When FeSbO2F2 (C2/c) is calculated with r²SCAN+U shifted to the HSE06 gap, the nb(589 nm) is 2.01, the n(589 nm) at 24° from c is 2.10 and the index of refraction at 589 nm along a principal axis tilted 10° from a is 2.55. We ran DFT-r2SCAN on molybdenum platinum nitride (MoPt7N16) (P-1) (far pair) (remark: doubtful) and found that its pair interaction energy (negative = attractive) is 0.032 eV. We ran r²SCAN+rVV10 on cubic GaAs(100)/tetragonal Ga2AsP(001) [zincblende (100)], lattice match 4 (remark: not checked against measurements) and found that its valence band discontinuity ΔEv (positive if higher in GaAs) is 0.17 eV and its conduction band discontinuity ΔEc (positive if higher in GaAs) is -0.30 eV. When V_Mg in barium magnesium bismuth antimonide (Ba2MgBiSb) (Cmc2_1) is calculated with r²SCAN+rVV10 with HSE06 band edges, the (−1/−2) level relative to the valence band maximum is 0.35 eV and the (−1/−2) level's depth below the conduction band minimum is 0.84 eV. We ran PBEsol+SOC on USiS (P4/nmm) (+2.4% biaxial strain in the (001) plane) and found that its theoretical E_gap is 0.00 eV. We ran DFT-r2SCAN on alpha-PbO2 and found that its slope of ω(P) for the highest-energy phonon is 7.4 cm-1/GPa, its Grüneisen parameter of the highest-frequency mode is 1.45, its lowest mode Grüneisen constant from 50 cm-1 upwards is -5.3 and its incompressibility is 122 GPa. Experiment gives it a bulk modulus of 141 GPa (II). We ran DFT-r2SCAN on the Mg-Ru compound Mg8Ru (I4/mmm) and found that its optical reflectivity R at 450 nm is 74 %, its optical reflectivity R at 550 nm is 71 %, its optical reflectivity R at 633 nm is 68 % and its optical reflectivity R at 650 nm is 68 %. When the (10-11) surface of TiP-type ZrAs (P63/mmc) (ending in half a plane of As over As and Zr) is calculated with DFT-r2SCAN, the shift of the outer As atoms toward the vacuum, relative to the slab midplane is 0.06 Å. When potassium molybdenum bromide (KMoBr6) (R-3m) is calculated with PBEsol+SOC, the magnetic moment per atom is 0.12 Bohr magnetons per atom. We ran r²SCAN+SOC on n-type carriers in lutetium niobium oxide (LuNbO4) (C2/m) and found that its Seebeck coefficient S at T = 300 K and doping concentration 1e+18 cm⁻³ is -539 uV/K, its Seebeck coefficient S at T = 300 K and doping concentration 1e+19 cm⁻³ is -342 uV/K, its Seebeck coefficient S at T = 300 K and doping concentration 1e+20 cm⁻³ is -161 uV/K and its Seebeck coefficient S at T = 300 K and doping concentration 1e+21 cm⁻³ is -45 uV/K. When zinc manganese sulfide (ZnMnS2) (P-4m2) (temperature: 300) is calculated with Boltzmann equation in the hybrid HSE06 (remark: without scattering by spins), the average lattice thermal conductivity at 300 K from the Boltzmann transport equation (HSE06) is 24.40 W/(m·K), the lowest principal lattice thermal conductivity κ_lat at T = 300 K with the HSE06 hybrid functional is 24.0 W/(m·K) and the lattice thermal conductivity anisotropy ratio κ_max/κ_min at 300 K (BTE, HSE06) is 1.02. We ran r²SCAN+rVV10 on rubidium sodium aluminum arsenide (Rb2NaAlAs2) (Ibam) (at 300 K) and found that its wavenumber below which modes carry 50% of the heat in a polycrystal with 100 nm grains is 47 cm^-1 and its wavenumber below which modes carry 90% of the heat in a polycrystal with 100 nm grains is 178 cm^-1. We ran DFT-r2SCAN on Hf2B3 (Cmcm) and found that its 44 component of the elastic stiffness tensor in Voigt notation is 236 GPa, its 55 component of the elastic stiffness tensor in Voigt notation is 234 GPa and its 66 component of the elastic stiffness tensor in Voigt notation is 229 GPa. When strontium nickel arsenide (Sr3Ni2As4) (C2/m) is calculated with DFT-r2SCAN, the principal EFG component Vzz at the Ni site is 3.07 ×10²¹ V/m², the Ni-site field-gradient asymmetry parameter is 0.03, the magnitude of the Ni quadrupole coupling constant is 12.0 MHz and the highest nuclear quadrupole resonance frequency of nickel is 6.02 MHz. When K2B4O7 (P-1) is calculated with DFT-r2SCAN, the B0 is 48 GPa. When CaLaNS (R3m) is calculated with DFT-r2SCAN, the modulus of rigidity (G) is 40.1 GPa, the tensile modulus is 104 GPa, the Poisson coefficient is 0.29, the mass per unit volume is 4.50 g/cm³, the hydrostatic bulk modulus is 84.2 GPa and the universal anisotropic index is 0.40.